Computed values

MgHf2C (P63/mmc); r2SCAN; atomic volume 18.2 Å³/atom
La-Al compound LaAl6 (#125); r2SCAN; atomic volume 20.6 Å³/atom
MoSeS (molybdenum sulfide selenide) (#164); r2SCAN+rVV10; atomic volume 19.3 Å³/atom
Y-Pt-Ag compound YPtAg (#63); r2SCAN; atomic volume 20.4 Å³/atom
Ni2AuIn4 (R-3m); PBEsol; atomic volume 19.3 Å³/atom
Co-Pt compound Co2Pt7 (#162); r2SCAN; atomic volume 14.6 Å³/atom
InGa2AlSb2As2 (#8); r2SCAN+SOC; atomic volume 27.2 Å³/atom
calcium mercury oxide (CaHgO2) (#166), +3% [11-20] uniaxial strain; PET-OMAD-S (machine-learned potential); atomic volume 17.2 Å³/atom
Sr4Ag4TeS3Br4 (#107); r2SCAN; atomic volume 26.0 Å³/atom
Mo-Ir-Cu-Al compound MoIrCuAl3 (#10); PBEsol; atomic volume 16.9 Å³/atom
Mn7F12 (R-3); HSE06; atomic volume 15.0 Å³/atom
Mn-Sn compound Mn3Sn2 (#62); r2SCAN; atomic volume 18.5 Å³/atom